{"formula": "MnRh2Ga", "sg": "Fm-3m", "case": "up-up-down-down spin configuration", "xc": "N12", "net moment [μB per atom]": 0.0}
{"formula": "ordered Hf0.75Zr0.25O2", "sg": "P-1", "case": "fluorine on the oxygen site (F_O), 2i site at (0.43, 0.35, 0.83), under the growth conditions most favorable for the defect", "xc": "r²SCAN with HSE06 band edges", "remark": "further charges may be stable", "formation energy with Fermi level in mid gap [eV]": -1.45}
{"formula": "Sr2Ir4AlGe3", "sg": "P-4m2", "case": "Ir-193 Moessbauer spectrometry", "xc": "r²SCAN", "mean isomer shift against Ir metal [mm/s]": 0.32}
{"formula": "hexagonal NbN(10-10)/In6WO12(11-20) stack", "xc": "r²SCAN+rVV10 with HSE06 band edges", "remark": "this method failed a lab check: a barrier's change between two metals on one substrate", "electron barrier [eV]": 0.69, "hole barrier [eV]": 3.03}
{"formula": "Y3Pt3Zn", "sg": "Cmcm", "xc": "r²SCAN", "absorption of a small sphere in water (400 to 700 nm) [μm²/μm³]": 24, "absorption of a small sphere in water (700 to 1350 nm) [μm²/μm³]": 5.2}
{"formula": "Sc3IrGa3", "sg": "C2/m", "xc": "r²SCAN", "absorption of a small sphere in water (400 to 700 nm) [μm²/μm³]": 18, "absorption of a small sphere in water (700 to 1350 nm) [μm²/μm³]": 5.6}
{"formula": "HfZr3W8", "sg": "R3m", "xc": "r²SCAN", "bulk modulus [GPa]": 225}
{"formula": "Sr4MgRe2O12", "sg": "R-3m", "xc": "r²SCAN", "energy above hull [meV/atom]": 0.0, "cohesive energy [eV/atom]": 5.72, "density [g/cm³]": 6.58, "formation energy with spin-orbit coupling [eV/atom]": -2.653}
{"formula": "Sr2WO5", "sg": "C2/c", "case": "(100) surface, ending in Sr over 2 O, from the bulk band edges", "xc": "HSE", "surface electron affinity [eV]": 0.5}
{"formula": "LaP7", "sg": "P2_1/c", "xc": "r²SCAN", "electron Frohlich coupling": 0.501, "electron polaron binding [meV]": 11, "mean longitudinal polar phonon [meV]": 22}
{"formula": "MnOsAl", "sg": "P4/nmm", "xc": "MACE-MPA-0 (machine-learned potential)", "lowest optical phonon at the zone centre (negative if imaginary) [cm⁻¹]": 93.21}
{"formula": "SrCu2In4", "sg": "Pnma", "xc": "r²SCAN", "energy of formation [eV per atom]": -0.3}
{"formula": "SrAuAl", "sg": "P2_13", "xc": "r²SCAN", "absorption of a small sphere in water (400 to 700 nm) [μm²/μm³]": 24, "absorption of a small sphere in water (700 to 1350 nm) [μm²/μm³]": 4.8}
{"formula": "Ru(10-10)/LaNbO4(110) interface", "xc": "r²SCAN+rVV10", "shortest distance across [Å]": 2.09, "interface dipole [eV]": 2.20}
{"formula": "CsTlAl2Cl8", "sg": "R-3", "xc": "r²SCAN+rVV10", "nearest neighbours (Al–Cl) [Å]": 2.15, "nearest neighbours (Tl–Cl) [Å]": 3.22, "nearest neighbours (Cs–Cl) [Å]": 3.54}
{"formula": "Cu2HgTiS4", "sg": "I-42m", "xc": "SevenNet-l3i5 (machine-learned potential)", "volume [Å³ per atom]": 21}
{"formula": "CaCuBi2", "sg": "P4/nmm", "xc": "r²SCAN+rVV10", "unscreened plasma energy of free electrons [eV]": 4.86, "least unscreened plasma energy over polarisations [eV]": 3.02, "lowest plasmon [eV]": 13.39, "plasmonic quality −ε1/ε2 at 633 nm": 0.93, "sunlight absorbed by an opaque piece [%]": 36, "daylight through a 10 nm film [%]": 57}
{"formula": "C9H16N2O3", "sg": "P-1", "xc": "r²SCAN+rVV10", "energy above hull [meV/atom]": 112, "cohesive energy [eV/atom]": 4.52, "density [g/cm³]": 1.39}
{"formula": "K3AuSe13", "sg": "P2/c", "xc": "r²SCAN+rVV10", "hole mass (at 7° from c) [m_e]": 1.3, "hole mass (along b) [m_e]": 3.0, "hole mass (at 7° from the normal to the bc plane) [m_e]": 3.9}
{"formula": "AgC2Sb", "sg": "C2/m", "xc": "r²SCAN+rVV10", "energy of formation [eV per atom]": 0.0}
{"formula": "CaLa5Te6", "sg": "C2/m", "xc": "r²SCAN+rVV10", "band centre from the Fermi level (filled shells, Te 5p) [eV]": -3.98}
{"formula": "C4H8I4Sn", "sg": "P-42_1c", "case": "(110) biaxial strain, ε = +1.5%", "xc": "HSE06+D3", "calculated band gap [eV]": 4.2}
{"formula": "Ba4InTaO8", "sg": "Cmmm", "case": "positive charge carriers (holes)", "xc": "r²SCAN + spin-orbit coupling", "Seebeck coefficient at 900 K (doping 1e+18 per cm³) [μV/K]": 860, "Seebeck coefficient at 900 K (doping 1e+19 per cm³) [μV/K]": 662, "Seebeck coefficient at 900 K (doping 1e+20 per cm³) [μV/K]": 464, "Seebeck coefficient at 900 K (doping 1e+21 per cm³) [μV/K]": 270}
{"formula": "MgInB4", "sg": "P6/mmm", "xc": "GGA-PBEsol", "density of states within about 0.2 eV of the Fermi level [states/eV per atom]": 0.169}